DFT results

self-consistent phonons (a learned potential corrected by r2SCAN+rVV10, on DFT's structure as the potential relaxed it when warm) predicts that SrSn4Te5 [I4/m] (temperature: 600) has a vibrational free energy at 600 K by SCPH in a potential corrected to r2SCAN of -264.6 meV per atom and a vibrational entropy at 600 K by SCPH in a potential corrected to r2SCAN of 674 J/(mol K).

self-consistent phonons (a learned potential corrected by r2SCAN, on DFT's structure as the potential relaxed it when warm) predicts that TlCuSb2Te4 [R3m] (temperature: 600) has a vibrational free energy at 600 K by SCPH in a potential corrected to r2SCAN of -266.2 meV per atom, a vibrational entropy at 600 K by SCPH in a potential corrected to r2SCAN of 542.4 J/(mol K) and an anharmonicity σ, without zero-point motion, at 600 K by SCPH in a potential corrected to r2SCAN of 0.50.